We ran r2SCAN+U+rVV10 on C12H24Ca2N6NiO24 in P-1 and found that its unit cell volume (Z = 1) is 646.5 Å³. We ran r2SCAN+SOC on Ba2ScO3F in P4/nmm and found that its unit cell volume is 234.3 Å³ and its number of atoms in the cell is 14. We ran HSE06+D3(BJ) on V4Se4Br3Cl in Cm and found that its unit cell volume is 511.2 Å³ and its number of atoms in the cell is 24. We ran DFT (PBEsol) on Y2S2Te in Immm and found that its unit cell volume is 291.6 Å³ and its number of formula units Z is 2. When Ta2Cu3Ni3 in P-6m2 is calculated with EAM (force field), the unit cell volume (Z = 1) is 97.56 Å³ and the volume per atom is 12.19 Å³. We ran DFT-LDA on RuNiSi2 in Pmn21 and found that its unit cell volume is 99.78 Å³, its number of atoms in the cell is 8 and its volume per atom is 12.47 Å³. When ZrTaSi2As2 in P4mm is calculated with DFT (r2SCAN), the unit cell volume is 102.3 Å³, the number of atoms in the cell is 6 and the volume per atom is 17.05 Å³. We ran DFT-LDA on W3MoS4Te4 in Pm and found that its unit cell volume is 254.5 Å³, its number of formula units Z is 1 and its volume per atom is 21.21 Å³. We ran DFT (PBEsol) on Pd2NiIn in P4/mmm and found that its unit cell volume (4 atoms) is 58.76 Å³. We ran optPBE-vdW on TaNi2 in Fmmm and found that its unit cell volume (12 atoms) is 160.2 Å³. When Sc2Ru4BCSi2 in Amm2 is calculated with vdW-DF3-opt2, the unit cell volume (Z = 2) is 264.9 Å³ and the volume per atom is 13.25 Å³. We ran DFT-LDA on BaMgCu2 in C2/m and found that its unit cell volume (8 atoms) is 181.7 Å³.